{"compound": "AgAlSiTe3Se", "space_group": "P1", "method": "PBEsol", "volume of the unit cell (7 atoms) [Å³]": 197.4}
{"compound": "Cu5NiSn2", "space_group": "Pmm2", "method": "PBEsol", "volume of the unit cell [Å³]": 108.5, "number of formula units Z": 1}
{"compound": "BaMg7Cd16Se16S8", "space_group": "Pm", "method": "HSEsol", "volume of the unit cell [Å³]": 1277, "number of formula units Z": 1}
{"compound": "ErSeI", "space_group": "Pmmn", "method": "rVV10", "remark": "not the ground state", "volume of the unit cell [Å³]": 207.6, "number of formula units Z": 2}
{"compound": "SnTi2N2O", "space_group": "I4mm", "method": "PBEsol", "volume of the unit cell [Å³]": 152.2, "number of formula units Z": 2, "volume per atom [Å³]": 12.68}
{"compound": "LaBiMoO6", "space_group": "Pcca", "method": "r2SCAN", "volume of the unit cell [Å³]": 524.9, "number of formula units Z": 4, "volume per atom [Å³]": 14.58}
{"compound": "Hf3As2S3", "space_group": "P-62m", "method": "revPBE", "volume of the unit cell [Å³]": 168.5, "number of formula units Z": 1, "volume per atom [Å³]": 21.06}
{"compound": "ScYGaN3", "space_group": "P3m1", "method": "PBEsol", "volume of the unit cell [Å³]": 69.48, "number of atoms in the cell": 6}
{"compound": "WGe2", "space_group": "P6222", "method": "SCAN", "volume of the unit cell (9 atoms) [Å³]": 133.2, "volume per atom [Å³]": 14.80}
{"compound": "BeCd4Se2Te3", "space_group": "Cm", "method": "vdW-DF3-opt1", "volume of the unit cell (Z = 2) [Å³]": 587.1}
{"compound": "BaCa2MgSn2O8", "space_group": "P-3", "method": "optPBE-vdW", "volume of the unit cell (14 atoms) [Å³]": 210.5}
{"compound": "Cd2Si", "space_group": "Fm-3m", "method": "PET-OMAD-S (machine-learned potential)", "volume of the unit cell [Å³]": 257.6, "number of formula units Z": 4}
{"compound": "Sr3V2O8", "space_group": "R-3m", "method": "revTPSS", "volume of the unit cell (hexagonal axes, 39 atoms) [Å³]": 554.4}
{"compound": "Ba3Zn3N4", "space_group": "I-43m", "method": "r2SCAN", "volume of the unit cell [Å³]": 1463, "number of atoms in the cell": 80}
{"compound": "Co2NiSi3", "space_group": "C2/m", "method": "r2SCAN", "volume of the unit cell [Å³]": 130.6, "number of formula units Z": 2}
{"compound": "HfO2", "space_group": "P3221", "method": "LDA", "volume of the unit cell [Å³]": 210.9, "number of formula units Z": 3}
{"compound": "rock-salt GeC", "space_group": "Fm-3m", "method": "LAK", "volume of the unit cell (8 atoms) [Å³]": 82.77}
{"compound": "CsI2", "space_group": "C2/m", "method": "PET-OMat-S (machine-learned potential)", "volume of the unit cell [Å³]": 706.7, "number of atoms in the cell": 12}
{"compound": "NaCuI2", "space_group": "P4/mmm", "method": "PBE", "volume of the unit cell [Å³]": 113.9, "number of atoms in the cell": 4}
{"compound": "Si3S7", "space_group": "P1", "method": "r2SCAN+rVV10", "volume of the unit cell (80 atoms) [Å³]": 1923}
{"compound": "Sc3FeGe3", "space_group": "C2/m", "method": "r2SCAN", "volume of the unit cell (Z = 4) [Å³]": 502.6, "volume per atom [Å³]": 17.95}
{"compound": "L21 MnCo2As", "method": "r2SCAN", "volume of the unit cell (Z = 4) [Å³]": 188.8, "volume per atom [Å³]": 11.80}
{"compound": "BaLa2HfO6", "space_group": "P21/c", "method": "MACE-MPA-0 (machine-learned potential)", "volume of the unit cell (20 atoms) [Å³]": 336.8, "volume per atom [Å³]": 16.84}
{"compound": "MgNi3C", "space_group": "Pm-3m", "method": "r2SCAN", "volume of the unit cell [Å³]": 54.15, "number of formula units Z": 1}